{"compound": "In2TeS5", "space_group": "P1", "system": "electrons", "method": "HSE06 + spin-orbit coupling", "maximum power factor per unit relaxation time (PF/τ) at 300 K [×10¹⁰ W/(m K² s)]": 8.0, "maximum power factor per unit relaxation time (PF/τ) at 600 K [×10¹⁰ W/(m K² s)]": 19, "maximum power factor per unit relaxation time (PF/τ) at 900 K [×10¹⁰ W/(m K² s)]": 28}
{"compound": "Hf5TaCo6", "space_group": "Immm", "method": "r2SCAN", "Ta magnetic moment [Bohr magnetons]": 0.05}
{"compound": "CuNiScSi2", "space_group": "#119", "method": "r2SCAN", "interband contribution to ε_2 at 0.5 eV": 34, "interband contribution to ε_2 at 0.75 eV": 38, "interband contribution to ε_2 at 1 eV": 24, "interband contribution to ε_2 at 1.25 eV": 17, "interband contribution to ε_2 at 1.5 eV": 13, "interband contribution to ε_2 at 2 eV": 13}
{"compound": "RhNi2Sc", "space_group": "#123", "method": "r2SCAN + spin-orbit coupling", "spin magnetisation [T]": 0.25}
{"compound": "copper gallium sulfide (101) on a copper aluminum disulfide (101) substrate, coincidence cell 2", "method": "r2SCAN+rVV10 with dielectric-dependent hybrid r2SCAN band edges", "remark": "not checked against measurements", "valence band offset (CuGaS2 relative to CuAlS2) [eV]": 0.40, "conduction band offset (CuGaS2 relative to CuAlS2) [eV]": -0.75}
{"compound": "In4IrRh", "space_group": "#123", "method": "r2SCAN", "(V_xx − V_yy)/V_zz at the Rh site": 0.00, "EFG tensor eigenvalue V_zz for In [×10²¹ V/m²]": 27.6, "(V_xx − V_yy)/V_zz at the In site": 0.58, "magnitude of the In quadrupole coupling constant [MHz]": 515, "highest nuclear quadrupole resonance frequency of indium [MHz]": 83.4}
{"compound": "BiK2Fr4Sb", "space_group": "#187", "method": "r2SCAN+rVV10 shifted to the HSE06 gap", "ordinary-ray index of refraction at a wavelength of 589 nm": 1.19, "index of refraction along c at a wavelength of 589 nm": 2.05}
{"compound": "PtNi", "space_group": "#65", "method": "r2SCAN", "density of states at the Fermi level [per eV per atom]": 1.09}
{"compound": "C8H10BaN4O8", "space_group": "P-1", "method": "r2SCAN+rVV10", "shear modulus G [GPa]": 12.8, "elastic modulus (E) [GPa]": 34.2, "Poisson's ratio": 0.34, "D_calc [g/cc]": 2.40, "bulk modulus of elasticity [GPa]": 29.1, "universal anisotropy": 9.9}
{"compound": "Al2Co3", "space_group": "#166", "method": "MACE-MPA-0 (machine-learned potential)", "minimum optical phonon frequency ω_min at the Γ point (imaginary modes negative) [cm^-1]": 95.56}
{"compound": "NiPt2Ge4", "space_group": "#166", "system": "(11-20) face, 7.8 Å thick", "method": "MACE-MPA-0 (machine-learned potential)", "surface energy γ [J/m^2]": 0.91}
{"compound": "MgCaBaSbAs", "space_group": "#36", "method": "r2SCAN+rVV10", "distance between the nearest magnesium and arsenic atoms [Å]": 2.75, "distance between the nearest magnesium and antimony atoms [Å]": 2.80, "distance between the nearest calcium and arsenic atoms [Å]": 3.06, "distance between the nearest barium and arsenic atoms [Å]": 3.44}
{"compound": "BiLiOSe", "space_group": "#129", "system": "-2.25% biaxial strain in (001), no Poisson relaxation", "method": "MS1", "strain-induced change in total energy [meV/atom]": 12.63, "mean in-plane stress (negative in compression) [GPa]": -4.910}
{"compound": "MgCa2Sb2", "space_group": "#36", "system": "temperature: 600 K", "method": "r2SCAN+rVV10", "phonon frequency below which 50% of the heat is carried [cm^-1]": 38, "phonon frequency below which 90% of the heat is carried [cm^-1]": 97}
{"compound": "AlInCu2S4", "space_group": "#121", "system": "fixed Cu2GaAlS4 cell", "method": "evGW@r2SCAN", "calculated min. direct gap [eV]": 1.915}
{"compound": "InCdPSe", "space_group": "#160", "system": "temperature: 600 K", "method": "r2SCAN+rVV10", "a-axis lattice thermal conductivity of a single 100 nm grain [W m-1 K-1]": 2.6, "lattice thermal conductivity along the b axis within a single 100 nm grain [W m-1 K-1]": 2.6, "intragrain lattice thermal conductivity along c for a grain size of 100 nm [W m-1 K-1]": 1.9}
{"compound": "ZrTi2H4", "space_group": "Fd-3m", "method": "r2SCAN", "shear modulus G [GPa]": 73.8, "elastic modulus (E) [GPa]": 188, "Poisson's ratio": 0.27, "D_calc [g/cc]": 4.73, "bulk modulus of elasticity [GPa]": 138, "universal anisotropy": 0.01}
{"compound": "MnHCO3", "space_group": "P21/c", "method": "r2SCAN+U+rVV10", "hole eff. mass (c direction) [m₀]": 17, "hole effective mass along [010] [m₀]": 37}
{"compound": "IrSiS", "space_group": "#14", "system": "temperature: 300", "method": "Boltzmann equation in the hybrid HSE06", "Tr(κ_ph)/3 at 300 K at the HSE06 level [W m-1 K-1]": 38.2, "lowest directional lattice thermal conductivity at 300 K from the Boltzmann transport equation with HSE06 [W m-1 K-1]": 33.67, "max-to-min anisotropy ratio of the phonon thermal conductivity at 300 K from HSE06 BTE calculations": 1.24, "average phonon linewidth-to-frequency ratio at 300 K from the Boltzmann transport equation with HSE06 [%]": 0.34, "coherence fraction κ_C/κ_L at 300 K (HSE06, BTE) [%]": 0.17}
{"compound": "SnPdBa", "space_group": "#14", "system": "(010) face, outermost layer Pd, subsurface BaSn", "method": "r2SCAN", "surface energy γ [J/m^2]": 0.77}
{"compound": "RuTa5", "space_group": "#123", "method": "r2SCAN", "Fermi-level DOS including spin-orbit effects [per eV per atom]": 0.74, "binding energy per atom relative to free atoms (SOC included) [eV per atom]": 7.49}
{"compound": "Cu2NiPt", "space_group": "#119", "method": "r2SCAN", "heat of formation [eV per atom]": -0.07}
{"compound": "InTlP2S7", "space_group": "#5", "method": "r2SCAN+rVV10", "heat of formation [eV per atom]": -0.46}
{"compound": "RuZrSi", "space_group": "#189", "system": "+4.5% strain applied along the [11-20] axis", "method": "HSE06", "electronic density of states near the Fermi level (within about 0.2 eV) [states/eV per atom]": 0.307}